First-principles data

compound & space group & functional & average volume per atom [Å³/atom] \\
\hline
Zr$_{2}$PtPdSi$_{2}$ & Pmn2$_{1}$, no. 31 & LDA & 15.7 \\